Calculated properties

At the r²SCAN+U level, Bi2MnTiO6 (space group Pc) shows a unit cell volume (Z = 2) of 264.6 Å³.